Crystal	Symmetry	Theory	Result
hexagonal LaTa$_{6}$Sn$_{6}$	P6/mmm	r2SCAN	shear modulus 89.9 GPa; Young's modulus 222 GPa; Poisson ratio 0.23; density 11.5 g/cm³; hydrostatic bulk modulus 138 GPa; universal anisotropy index 0.04
hexagonal V$_{5}$Ge$_{3}$	P6$_{3}$/mcm	r2SCAN	shear modulus 89 GPa; Young's modulus 216 GPa
monoclinic ZnBeGe$_{2}$N$_{4}$	Pc	r2SCAN	shear modulus 126 GPa; Young's modulus 310 GPa
orthorhombic MgCo$_{5}$Zn$_{7}$	Imm2	r2SCAN	shear modulus 46.0 GPa; Young's modulus 122 GPa; Poisson ratio 0.33; density 7.40 g/cm³; hydrostatic bulk modulus 116 GPa; universal anisotropy index 2.2
tetragonal Ba$_{2}$MgZn$_{4}$Ge$_{3}$	P$\bar{4}$m2	r2SCAN	shear modulus 35.8 GPa; Young's modulus 88.0 GPa; Poisson ratio 0.23; density 5.82 g/cm³; hydrostatic bulk modulus 54.2 GPa; universal anisotropy index 0.20
monoclinic Mg$_{6}$ZnGa$_{2}$	C2/m	r2SCAN	shear modulus 12.0 GPa; Young's modulus 33.1 GPa; Poisson ratio 0.38; density 3.31 g/cm³; hydrostatic bulk modulus 47.4 GPa; universal anisotropy index 18
hexagonal PrPdSn	P$\bar{6}$2m	r2SCAN	shear modulus 43.9 GPa; Young's modulus 114 GPa; Poisson ratio 0.30; density 8.64 g/cm³; hydrostatic bulk modulus 92.8 GPa; universal anisotropy index 0.16
tetragonal Ca$_{3}$InGa$_{2}$	P4/mmm	r2SCAN	shear modulus 26.9 GPa; Young's modulus 66.2 GPa; Poisson ratio 0.23; density 4.05 g/cm³; hydrostatic bulk modulus 40.7 GPa; universal anisotropy index 2.0